Simulation summary

| formula | space group | theory | remark | result |
|---|---|---|---|---|
| Tb₂SeS₂ | Pnma, #62 | r²SCAN | - | unit-cell volume 452.2 Å³; number of atoms in the cell 20 |
| PtPd₂Te₃Se₃ | R3, #146 | r²SCAN | - | unit-cell volume (hexagonal axes, 27 atoms) 615.6 Å³ |
| Ta₃Te | Pm3̄n, #223 | r2SCAN+SOC | - | unit-cell volume 146.4 Å³; number of formula units Z 2 |
| Au₂Ba₈P | C2/m, #12 | r²SCAN | - | unit-cell volume (22 atoms) 1102 Å³; volume per atom 50.11 Å³ |
| AgTaF6 | Fm-3m | GGA-PBE | - | unit-cell volume (32 atoms) 696.0 Å³ |
| CaMoTe2Cl | I-4m2 | LDA | - | unit-cell volume (10 atoms) 271.7 Å³ |
| HgMgSiGeAs₄ | I4̄, #82 | optB88-vdW | - | unit-cell volume 410.8 Å³; number of formula units Z 2 |
| V₃Ti₃C₄ | P3m1, #156 | MACE-MPA-0 (machine-learned potential) | - | unit-cell volume (10 atoms) 116.3 Å³; volume per atom 11.63 Å³ |
| Co3Cu3Al2 | R-3m | PET-OMat-S (machine-learned potential) | - | unit-cell volume (hexagonal axes) 284.0 Å³; number of formula units Z 3 |
| LiHgBr3 | Pnma | r2SCAN+rVV10 | - | unit-cell volume (Z = 4) 572.8 Å³ |
| Al₈Ga₄PtPdLa₂ | I4/mmm, #139 | r²SCAN | - | unit-cell volume 603.8 Å³; number of atoms in the cell 32 |
| Hg₅CdS₄Te₂ | P3m1, #156 | GGA-PBEsol | - | unit-cell volume 337.0 Å³; number of formula units Z 1 |
| Ti6VC | R3m | r²SCAN | - | unit-cell volume (hexagonal axes) 367.7 Å³; number of formula units Z 3; volume per atom 15.32 Å³ |
| CaB₅C₂N₂H₃ | Cmc2₁, #36 | r²SCAN | - | unit-cell volume 465.9 Å³; number of atoms in the cell 52; volume per atom 8.960 Å³ |
| AlSm₄S₂ | Cmcm, #63 | r2SCAN+rVV10 | - | unit-cell volume 730.5 Å³; number of atoms in the cell 28 |
| RbCl₃ | R3̄m, #166 | r²SCAN | - | unit-cell volume (hexagonal axes) 525.5 Å³; number of atoms in the cell 12 |
| AlIn₆Sb₂As₅ | Cm, #8 | r²SCAN | - | unit-cell volume 820.7 Å³; number of formula units Z 2 |
| Na₂SeO | P4/mmm, #123 | MACE-MPA-0 (machine-learned potential) | - | unit-cell volume 64.19 Å³; number of formula units Z 1; volume per atom 16.05 Å³ |
| Np2Se5 | P42/nmc | r²SCAN | - | unit-cell volume 329.1 Å³; number of formula units Z 2 |
| NbTaGe | P3m1, #156 | LDA | - | unit-cell volume 52.04 Å³; number of formula units Z 1 |
| CaCu2SiS4 | I-42m | r2SCAN+D3(BJ) | - | unit-cell volume 305.9 Å³; number of atoms in the cell 16 |
| Al₃Ga₂Sb₅ | C2, #5 | r²SCAN | - | unit-cell volume 584.4 Å³; number of formula units Z 2 |
| BaNb6O16 | Amm2 | MACE-MPA-0 (machine-learned potential) | - | unit-cell volume 636.4 Å³; number of formula units Z 2 |
| β1-Ni₃Si | - | rev-vdW-DF2 | - | unit-cell volume (4 atoms) 42.45 Å³ |
| CrLi₂O₃ | Cmc2₁, #36 | r2SCAN+U | - | unit-cell volume 253.7 Å³; number of atoms in the cell 24 |
| C₉H₁₈ClN | P2₁, #4 | r2SCAN+rVV10 | - | unit-cell volume 469.2 Å³; number of formula units Z 2 |
| Ca3Ni8Zn | R3m | r²SCAN | - | unit-cell volume (hexagonal axes) 510.8 Å³; number of formula units Z 3 |
| RhFe₂ | I4/mmm, #139 | r²SCAN | - | unit-cell volume (6 atoms) 77.10 Å³; volume per atom 12.85 Å³ |
| zinc-blende ZnSe | F-43m | LDA | - | unit-cell volume (Z = 4) 171.5 Å³ |
| Ga₃In₃AsP₅ | Pm, #6 | GFN1-xTB (tight binding) | - | unit-cell volume (24 atoms) 613.1 Å³ |
| MgCa₄Ba | P4/mmm, #123 | HSE06 | doubtful: it relaxed to a cell whose proportions differ from the given one's by over 8% | unit-cell volume 261.6 Å³; number of formula units Z 1 |
| Sc₂Zn₄BaO₈ | P2/m, #10 | r²SCAN | - | unit-cell volume (Z = 1) 203.4 Å³ |